Calculated properties

We ran HSE06 on C14H18O10S2 (space group P-1) and found that its calculated energy band gap is 4.29 eV.
When tetragonal CuInS2 (110) covered by orthorhombic Sb2Se3 (100) is calculated with r2SCAN+rVV10, the work of separation is 0.385 J m⁻², the d_min (film–substrate) is 2.52 Å and the interfacial dipole is -0.733 eV.